DFT results

Q: What does r2SCAN+rVV10 give for diindium pentatelluride(I)?
A: The cell volume V is 982.0 Å³ and the number of formula units Z is 4.

Task: estimate the GGA-PBEsol result for FeSn4 (P4/mcc).
Answer: cell volume V (10 atoms) 219.8 Å³ and volume per atom 21.98 Å³

Task: estimate the r²SCAN result for cubic CsCu₃Se₃ (Pm-3n, #223).
Answer: cell volume V 318.4 Å³ and number of formula units Z 2

Q: What does GGA-PBEsol give for MoNb2CN2 (I4/mmm)?
A: The cell volume V is 125.5 Å³ and the number of atoms in the cell is 12.

Task: estimate the r²SCAN result for orthorhombic B₆LiSi₁₁ (Pmna, #53).
Answer: cell volume V (Z = 4) 1097 Å³ and volume per atom 15.24 Å³

Task: estimate the r²SCAN result for A15 V3Si (Pm-3n).
Answer: cell volume V (8 atoms) 102.7 Å³ and volume per atom 12.83 Å³

Q: What does r²SCAN give for rhombohedral C₅Ta₄V (R-3m, #166)?
A: The cell volume V (hexagonal axes, Z = 3) is 321.1 Å³ and the volume per atom is 10.70 Å³.

Task: estimate the r²SCAN result for tetragonal Au₃Co₃Fe₂ (P4mm, #99).
Answer: cell volume V 110.7 Å³ and number of formula units Z 1

Q: What does r2SCAN+D3(BJ) give for Hf2Au3Zn (P4mm)?
A: The cell volume V is 106.5 Å³, the number of formula units Z is 1 and the volume per atom is 17.75 Å³.

Q: What does r2SCAN+rVV10 give for trigonal C₆Ti₅V (P-3m1, #164)?
A: The cell volume V (Z = 1) is 118.3 Å³ and the volume per atom is 9.858 Å³.

Task: estimate the r²SCAN result for tetragonal CoRuSiV (P4/nmm, #129).
Answer: cell volume V 96.56 Å³ and number of atoms in the cell 8

Task: estimate the MACE-MPA-0 (machine-learned potential) result for cubic CoCrTi₂ (Fm-3m, #225).
Answer: cell volume V 213.2 Å³, number of formula units Z 4 and volume per atom 13.33 Å³

Q: What does r2SCAN+rVV10 give for monoclinic CoCuFeS₄Zn (Pc, #7)?
A: The cell volume V (16 atoms) is 291.7 Å³.

Task: estimate the GGA-PBEsol result for tetragonal Nb₂Pb (I4/mmm, #139).
Answer: cell volume V 116.4 Å³, number of atoms in the cell 6 and volume per atom 19.39 Å³

Task: estimate the GGA-PBE result for cubic Al₃Cu (Pm-3m, #221).
Answer: cell volume V (4 atoms) 60.45 Å³ and volume per atom 15.11 Å³

Q: What does SevenNet-0 (machine-learned potential) give for orthorhombic perovskite NbO₃Sr?
A: The cell volume V is 271.5 Å³ and the number of atoms in the cell is 20.

Q: What does GGA-PBEsol give for monoclinic AlGa₂P₃ (Cc, #9)?
A: The cell volume V is 485.3 Å³ and the number of formula units Z is 4.

Q: What does PET-OMat-S (machine-learned potential) give for trigonal Mo₂V (P-3m1, #164)?
A: The cell volume V (3 atoms) is 44.91 Å³.

Q: What does PBEsol, at 300 K with vibrations, on the crystal relaxed again in that give for A15 niobium stannide?
A: The cell volume V (8 atoms) is 146.6 Å³ and the volume per atom is 18.32 Å³.

Q: What does HSE06 give for orthorhombic GeNbPt (Pnma, #62)?
A: The cell volume V (12 atoms) is 190.5 Å³.

Task: estimate the r²SCAN result for tetragonal AsSTh (P4/nmm, #129).
Answer: cell volume V 135.4 Å³ and number of atoms in the cell 6

Q: What does HSE06 give for rhombohedral BeMg₂Te₅Zn₂ (R3m, #160)?
A: The cell volume V (hexagonal axes) is 883.1 Å³ and the number of atoms in the cell is 30.

Q: What does r²SCAN give for trigonal Ag₂Li₃Zn₄ (P-3m1, #164)?
A: The cell volume V (Z = 1) is 132.6 Å³.

Task: estimate the r2SCANh result for triclinic Ag₈As₇MgSe₁₆ (P-1, #2).
Answer: cell volume V 729.9 Å³ and number of atoms in the cell 32

Task: estimate the HSE06 result for trigonal OTiZr (P3m1, #156).
Answer: cell volume V (Z = 1) 41.80 Å³ and volume per atom 13.93 Å³

Task: estimate the GGA-PBEsol result for orthorhombic Al₅Ta₃ (Pmmm, #47).
Answer: cell volume V (Z = 1) 128.0 Å³

Q: What does r²SCAN give for Pb3Hf2NbO9 (P4/mmm)?
A: The cell volume V (15 atoms) is 206.8 Å³.

Q: What does HSE06 give for trigonal BiCaO₆Sb (P312, #149)?
A: The cell volume V (9 atoms) is 126.9 Å³ and the volume per atom is 14.10 Å³.

Task: estimate the r²SCAN result for tetragonal H₂LiZn (P4/mmm, #123).
Answer: cell volume V (Z = 1) 36.28 Å³

Task: estimate the r2SCAN+rVV10 result for orthorhombic Ge₂InP (Pmn2₁, #31).
Answer: cell volume V (Z = 2) 192.1 Å³

Q: What does r²SCAN give for cubic Al₂Ti (Fm-3m, #225)?
A: The cell volume V is 237.3 Å³ and the number of atoms in the cell is 12.

Task: estimate the r²SCAN result for tetragonal Nb₂W₃ (I4/mmm, #139).
Answer: cell volume V 166.2 Å³, number of formula units Z 2 and volume per atom 16.62 Å³